Calculated properties

ordered Ba$_{0.125}$Sr$_{0.5}$Ca$_{0.375}$ (space group P4/mmm, No. 123) was studied in r²SCAN, where its average partial charge on barium by Bader partitioning equals 0.37 e, its average partial charge on strontium by Bader partitioning equals 0.72 e and its average partial charge on calcium by Bader partitioning equals -1.09 e.